MnVSe4 [P2/m] by r2SCAN+rVV10 -> Mn-3d N(E_F) per eV per Mn atom 0.13, V-3d N(E_F) per eV per V atom 0.90, Se-4p N(E_F) per eV per Se atom 0.27
AsCaPt [I41md] by DFT-r2SCAN -> C11 128 GPa, C12 54.1 GPa, C13 81.8 GPa, C33 192 GPa, C44 32.6 GPa, C66 29.4 GPa
B2CaLaNi6Pt2 [P6/mmm] by DFT-r2SCAN -> closest Ni–B contact distance 2.00 angstrom, closest Ni–Pt contact distance 2.63 angstrom, closest Ca–Ni contact distance 2.90 angstrom, closest La–Pt contact distance 2.97 angstrom
B2MnMo2 [P4/mbm], double counting: fixed, kelvin: 600 by r2SCAN+DMFT at 600 K with a fixed double counting -> percentage of magnetic-ion-derived states at the poorer edge of the DMFT gap E_g, reported as 0 if E_g is zero or set by a wide band 0.00 %
B2S2Se [I41md] by DFT-r2SCAN -> frequency of the strongest IR mode 574 cm-1, integrated intensity of the strongest infrared absorption band 1016 km/mol, total IR intensity 1556 km/mol, max. polar LO freq. 828 cm-1
BaS4Sr3 [Cmmm] by r2SCAN and r2SCAN+rVV10 -> static dielectric constant κ 11
Ca4Ag3Au [Pmm2] by DFT-r2SCAN -> first-neighbor distance r(Ag–Ag) 2.84 angstrom, closest Ag–Au contact distance 2.88 angstrom, closest Ca–Au contact distance 3.10 angstrom, closest Ca–Ag contact distance 3.15 angstrom
YRh4B4 [P42/nmc], (100) surface, ending in half a plane of Rh over B by DFT-r2SCAN -> γ_surf 2.3 J/m^2